Task: estimate the HSE06 hybrid DFT result for Ti2Sc2O5Se2 in I4/mmm, #139.
Answer: high-frequency dielectric constant ε_∞ 6.50, index of refraction 2.55, linear birefringence 0.153, reflectivity below the band gap 0.191 and electronic contribution to the polarizability 26.3 Å³ per formula unit

Task: estimate the HSE06 hybrid DFT result for FeInCrF6 in C2.
Answer: high-frequency dielectric constant ε_∞ 2.57, index of refraction 1.60, linear birefringence 0.012, reflectivity below the band gap 0.054 and electronic contribution to the polarizability 12.1 Å³ per formula unit

Q: What does HSE06 hybrid DFT give for SrVTeO6 in P312?
A: The high-frequency dielectric constant ε_∞ is 3.66, the index of refraction is 1.91, the linear birefringence is 0.293, the reflectivity below the band gap is 0.098 and the electronic contribution to the polarizability is 13.9 Å³ per formula unit.

Task: estimate the HSE06 hybrid DFT result for TeS2O8 in C2/m, #12.
Answer: high-frequency dielectric constant ε_∞ 3.34, index of refraction 1.83, linear birefringence 0.517, reflectivity below the band gap 0.086 and electronic contribution to the polarizability 15.3 Å³ per formula unit

Q: What does HSE06 hybrid DFT give for NaGdCl4 in P-1?
A: The high-frequency dielectric constant ε_∞ is 2.97, the index of refraction is 1.72, the linear birefringence is 0.058, the reflectivity below the band gap is 0.070 and the electronic contribution to the polarizability is 14.1 Å³ per formula unit.

Task: estimate the HSE06 hybrid DFT result for Ba2SrAs2O8 in R-3m, #166.
Answer: high-frequency dielectric constant ε_∞ 3.14, index of refraction 1.77, linear birefringence 0.027, reflectivity below the band gap 0.078 and electronic contribution to the polarizability 19.8 Å³ per formula unit

Task: estimate the HSE06 hybrid DFT result for AuTa2F12 in P-1.
Answer: high-frequency dielectric constant ε_∞ 2.36, index of refraction 1.54, linear birefringence 0.074, reflectivity below the band gap 0.045 and electronic contribution to the polarizability 15.8 Å³ per formula unit

Task: estimate the r2SCAN meta-GGA result for Ti3Zn2O8 in C2/m, #12.
Answer: high-frequency dielectric constant ε_∞ 5.14, ionic dielectric constant 55.8, index of refraction 2.27, linear birefringence 0.397, reflectivity below the band gap 0.150 and electronic contribution to the polarizability 20.0 Å³ per formula unit

Task: estimate the HSE06 hybrid DFT result for Rb2NaHoF6 in I4/m.
Answer: high-frequency dielectric constant ε_∞ 2.01, index of refraction 1.42, linear birefringence 0.002, reflectivity below the band gap 0.030 and electronic contribution to the polarizability 10.3 Å³ per formula unit

Task: estimate the r2SCAN meta-GGA result for SiPN3 in Cc, #9.
Answer: high-frequency dielectric constant ε_∞ 3.94, ionic dielectric constant 3.71, index of refraction 1.99, linear birefringence 0.121, reflectivity below the band gap 0.109 and electronic contribution to the polarizability 6.63 Å³ per formula unit

Q: What does HSE06 hybrid DFT give for LuMoO4 in C2/c?
A: The high-frequency dielectric constant ε_∞ is 4.78, the index of refraction is 2.19, the linear birefringence is 0.172, the reflectivity below the band gap is 0.139 and the electronic contribution to the polarizability is 9.38 Å³ per formula unit.

Task: estimate the r2SCAN meta-GGA result for K4I2O9 in P63/mmc (remark: has imaginary modes).
Answer: high-frequency dielectric constant ε_∞ 2.59, index of refraction 1.61, linear birefringence 0.063, reflectivity below the band gap 0.055, electronic contribution to the polarizability 21.3 Å³ per formula unit and largest ω_LO among the polar modes 835 cm⁻¹

Task: estimate the r²SCAN+U and HSE06 result for CoMgO3 in P-1, #2.
Answer: high-frequency dielectric constant ε_∞ 5.97, ionic dielectric constant 5.65, index of refraction 2.44, linear birefringence 0.497, reflectivity below the band gap 0.176 and electronic contribution to the polarizability 6.98 Å³ per formula unit

Q: What does PBEsol+U give for Sr2CeIrO6 in P21/c?
A: The high-frequency dielectric constant ε_∞ is 8.95, the ionic dielectric constant is 12.8, the index of refraction is 2.99, the linear birefringence is 0.330, the reflectivity below the band gap is 0.249 and the electronic contribution to the polarizability is 24.1 Å³ per formula unit.

Task: estimate the r²SCAN and r²SCAN+rVV10 result for TlCdBr3 in Pnma.
Answer: high-frequency dielectric constant ε_∞ 4.56, ionic dielectric constant 9.56, index of refraction 2.14, linear birefringence 0.003, reflectivity below the band gap 0.131 and electronic contribution to the polarizability 19.1 Å³ per formula unit

Q: What does HSE06 hybrid DFT give for ZrYF7 in P21, #4?
A: The high-frequency dielectric constant ε_∞ is 2.14, the index of refraction is 1.46, the linear birefringence is 0.011, the reflectivity below the band gap is 0.035 and the electronic contribution to the polarizability is 9.17 Å³ per formula unit.